First-principles data

We ran DFT (r2SCAN) on Pd1 Rh1 Te1 in P2<sub>1</sub>/m and found that its mean atoms-in-molecules (AIM) charge on Pd is -0.12 e, its mean atoms-in-molecules (AIM) charge on Rh is -0.19 e and its mean atoms-in-molecules (AIM) charge on Te is 0.31 e.
We ran r2SCAN+rVV10 on K2 Pd3 Se4 in Fddd and found that its mean atoms-in-molecules (AIM) charge on K is 0.82 e, its mean atoms-in-molecules (AIM) charge on Pd is 0.07 e and its mean atoms-in-molecules (AIM) charge on Se is -0.46 e.